Simulation summary

1. ZrCoSi (Pnma), (001) facet, 10.6 Å thin film: LDA electron work function 3.70 eV